According to DFT-PBEsol, ordered Ta2.5Nb1.5Au [Amm2, #38] has an electronic DOS in a window of about ±0.4 eV centered on the Fermi energy of 0.941 states/eV per atom, a polycrystalline shear modulus in the Voigt-Reuss-Hill approximation of 51.22 GPa, a Young's modulus (Voigt–Reuss–Hill average) of 141.5 GPa, a highest Γ-point phonon frequency of the simulation cell of 209.4 cm⁻¹, an energy relative to the composition-weighted average of Ta4Au and Nb4Au in their Fmmm forms of -4.878 meV atom⁻¹ and a VRH Poisson's ratio of 0.381.
According to DFT-HSE06, neutral Cr_{Ta} (site 1 of 3) in Ta2CrC3 [P-3m1, #164] (48-atom supercell) has an electronic DOS in a window of about ±0.4 eV centered on the Fermi energy of 0.185 states/eV per atom, a spin polarisation of the electronic states near the Fermi level of 4.65 %, a total spin moment ms of the cell of 23.11 μB and a largest local magnetic moment (spin contribution) of 2.592 μB.
According to DFT-PBEsol, Pb4P5N3 [R3] has an electronic DOS in a window of about ±0.4 eV centered on the Fermi energy of 0.337 states/eV per atom.
At the r2SCAN+SOC level, Ta_{Ru} in ruthenium (substitution level 1/36) shows an electronic DOS in a window of about ±0.4 eV centered on the Fermi energy of 0.794 states/eV per atom.
At the r2SCAN+SOC level, B2 CaCd shows an electronic DOS in a window of about ±0.4 eV centered on the Fermi energy of 0.619 states/eV per atom.
At the mBEEF level, neutral V_{In} (site 5 of 5) in In12GaSn3 [P4/mmm, #123] (32-atom supercell) shows an electronic DOS in a window of about ±0.4 eV centered on the Fermi energy of 0.484 states/eV per atom.
According to DFT (LDA), ordered SnSi2.5Ge1.5C2 [R3m, #160] (under an applied pressure of 1.5 GPa) has an electronic DOS in a window of about ±0.4 eV centered on the Fermi energy of 0.193 states/eV per atom.
According to DFT-PBEsol, Ga substituting for In in Sc10In3Te3 [P-62m] (1 in 6) has an electronic DOS in a window of about ±0.4 eV centered on the Fermi energy of 0.844 states/eV per atom.
According to r2SCAN+SOC, Ti6CuTeSe [P-6, #174] has an electronic DOS in a window of about ±0.4 eV centered on the Fermi energy of 0.733 states/eV per atom and an energy relative to the composition-weighted average of Ti6CuTe2 and Ti6CuSe2 in their P-62m forms of 6.540 meV atom⁻¹.
According to DFT-r2SCAN, HfTi2N3 [C2/m, #12] (ε_biax = +1% in the (010) plane, all other strains zero) has an electronic DOS in a window of about ±0.4 eV centered on the Fermi energy of 0.392 states/eV per atom, a strain energy per atom of 3.978 meV atom⁻¹ and a mean in-plane stress σ∥ (positive = tensile) of 6.363 GPa.
According to DFT-r2SCAN, MgZr4InC2 [P-6m2] has an electronic DOS in a window of about ±0.4 eV centered on the Fermi energy of 0.512 states/eV per atom.
At the DFT-r2SCAN level, ThRuSi3 [I4mm, #107] shows an electronic DOS in a window of about ±0.4 eV centered on the Fermi energy of 0.345 states/eV per atom.
At the DFT-r2SCAN level, Hf4GaSn [P4/mcc, #124] (superlattice period 1 + 1) shows an electronic DOS in a window of about ±0.4 eV centered on the Fermi energy of 0.711 states/eV per atom.
According to vdW-DF-cx, Sc_{Nb} (site 3 of 3) in pentaniobium trisilicide [I4/mcm, #140] (10% Sc doping) has an electronic DOS in a window of about ±0.4 eV centered on the Fermi energy of 0.402 states/eV per atom.
According to DFT-r2SCAN, neutral In_{Sn} in Sr2PdIn2Sn4 [I4/mmm, #139] (36-atom supercell) has an electronic DOS in a window of about ±0.4 eV centered on the Fermi energy of 0.457 states/eV per atom.
At the DFT-r2SCAN level, neutral V_{La} in MgLaSn6 [P4/mmm, #123] (32-atom supercell) shows an electronic DOS in a window of about ±0.4 eV centered on the Fermi energy of 0.442 states/eV per atom.
At the AM05 level, ScHfN2 [P63/mmc] shows an electronic DOS in a window of about ±0.4 eV centered on the Fermi energy of 0.273 states/eV per atom.
At the SOGGA level, neutral O_{i} in Ta2NbN3 [P6_3/mmc, #194] (48-atom supercell) shows an electronic DOS in a window of about ±0.4 eV centered on the Fermi energy of 0.276 states/eV per atom.
At the DFT-r2SCAN level, a neutral W-on-Mo antisite in TaW4Mo [P21/m] (24-atom cell) shows an electronic DOS in a window of about ±0.4 eV centered on the Fermi energy of 0.376 states/eV per atom.
According to OFR2, Ta2Pd3Ru3Si4 [I4/mmm, #139] has an electronic DOS in a window of about ±0.4 eV centered on the Fermi energy of 0.643 states/eV per atom.
At the DFT-r2SCAN level, Y5AgSe4 [C2/m] shows an electronic DOS in a window of about ±0.4 eV centered on the Fermi energy of 0.460 states/eV per atom.
According to AM05, Mn_{Hf} in rock-salt hafnium nitride (6.25% Mn doping) (remark: doubtful: the run may have ended in a false, metastable or unconverged electronic or spin state) has an electronic DOS in a window of about ±0.4 eV centered on the Fermi energy of 0.424 states/eV per atom, a total spin moment ms of the cell of 0.001 μB and a largest local magnetic moment (spin contribution) of 0.000 μB.
According to r2SCAN+rVV10, As8Te3 [R-3m, #166] (under an applied pressure of 2 GPa) (remark: doubtful: the k-mesh, or the interpolation on it, may be too coarse) has an electronic DOS in a window of about ±0.4 eV centered on the Fermi energy of 0.210 states/eV per atom.
At the optB86b-vdW level, Nb6ON5 [I4/mmm, #139] shows an electronic DOS in a window of about ±0.4 eV centered on the Fermi energy of 0.578 states/eV per atom.